DFT results

Task: estimate the DFT (LDA) result for MnAl (P4/mmm) (-0.75% uniaxial strain along [001]).
Answer: calculated bandgap energy 0.0 eV

Task: estimate the LC-ωPBE result for cubic dicalcium germanide (-1.5% (001) biaxial strain).
Answer: calculated bandgap energy 4.7 eV

Task: estimate the GW (G₀W₀@r²SCAN) result for Sc4Te5Se (C2).
Answer: calculated bandgap energy 1.5 eV

Q: What does HISS give for Ga2AlBAs4 (Cm)?
A: The calculated bandgap energy is 1.5 eV.

Q: What does DFT-r2SCAN give for CaGd2O4 (Fd-3m)?
A: The calculated bandgap energy is 4.3 eV.

Task: estimate the DFT-HSE06 result for Ca2SiS4 (calcium thiosilicate) (Fd-3m).
Answer: calculated bandgap energy 1.7 eV

Task: estimate the DFT-HSE06 result for SrLaMgPN4 (I-4).
Answer: calculated bandgap energy 3.6 eV

Task: estimate the DFT-HSE06 result for LaIr (C2/m).
Answer: calculated bandgap energy 0.0 eV